When Te-for-N substitution at the TiN(111)/GaN(10-10) interface (3.03×10¹⁴ atoms/cm²) is calculated with HSE (remark: a lone dopant may differ; an idealized interface; the same calculation in r2SCAN failed its lab check on Si and Ge), the Schottky barrier height for electrons, φBn is 0.56 eV and the barrier height for hole injection from the contact is 2.64 eV.
When conduction electrons in ordered GaSb0.25As0.75 (P-43m, cubic) is calculated with HSE06 + spin-orbit coupling, the thermoelectric power (TEP) at 600 K with doping of 1e+18 per cubic centimetre is -247 μV K⁻¹, the thermoelectric power (TEP) at 600 K with doping of 1e+19 per cubic centimetre is -106 μV K⁻¹ and the thermoelectric power (TEP) at 600 K with doping of 1e+20 per cubic centimetre is -92 μV K⁻¹.
We ran r²SCAN on CuMg5O6 (C2/m, monoclinic) (at T = 300 K) and found that its percentage ratio of third-order to harmonic forces under classical thermal sampling is 14 and its % of heat-carrying phonon scattering from 4ph processes is 7.
When a H interstitial in Cu3NbS2Se2 (Cmm2, orthorhombic) is calculated with r2SCAN with HSE06 band edges, the ZPL energy for hole capture by the 0 charge state is 1.25 eV, the relaxation energy for hole capture in charge state 0 is 0.73 eV, the vertical emission energy for radiative hole capture by the 0 state is 0.52 eV and the emission linewidth at 300 K for hole capture by the 0 charge state is 0.48 eV.
When Fe5Ga (P4/mmm, tetragonal) is calculated with r²SCAN, the formation energy from the elements is -0.04 eV per atom.
When As7Ga8N (F-43m, cubic) is calculated with r²SCAN, the shear modulus G is 47 GPa and the Young's modulus (Y) is 117 GPa.
We ran r2SCAN+U on BaCo2O4 (Pmmn, orthorhombic) and found that its C44 is 37.0 GPa, its C55 is 103 GPa and its C66 is 14.9 GPa.
When PtRhF6 (P-1) (at 300 K) is calculated with r²SCAN, the ω at 50% κph accumulation (100 nm grains) is 76 1/cm and the ω at 90% κph accumulation (100 nm grains) is 174 1/cm.
When a Hf–Ca defect pair (Hf_Y–Ca_Y) in cubic O3Y2 is calculated with r²SCAN, the binding energy of the complex (Ca_Y (q = -1) + Hf_Y (q = +1) → (Ca_Y–Hf_Y) (q = 0), energy released on pairing) is 0.37 eV and the binding energy of the complex (Ca_Y (q = -1) + Hf_Y (q = 0) → (Ca_Y–Hf_Y) (q = -1), energy released on pairing) is 0.15 eV.
We ran r²SCAN on Al substituting for Cd in Mg2CdZnSe4 (P3m1) (1 in 4) and found that its a-axis lattice constant is 4.192 Å, its lattice constant c is 13.66 Å, its mean distance between the dopant and its 4 nearest neighbours is 2.435 Å and its volume change per atom is -0.200 %.
In experiments on PbS5Sn4 (montesite), the density is 5.66 g/cm³ (natural, massive; species status uncertain). We ran r²SCAN on PbS5Sn4 (R-3m, rhombohedral) and found that its crystallographic density Dx is 5.610 g/cm3, its mean NN distance is 2.913 Å, its a-axis lattice constant is 4.131 Å, its lattice constant c is 50.61 Å and its average distance from the S site to its 6 nearest neighbors is 2.922 Å.
We ran r2SCAN+U+rVV10 shifted to the HSE06 gap on Cl6MgMnPb (P-31c, trigonal) and found that its n∞ is 1.89, its ε_inf is 3.56, its refractive index at 589 nm is 1.93, its zero-frequency electronic birefringence Δn(0) is 0.000, its optical birefringence at 589 nm is 0.001 and its Abbe number (νd) is 27.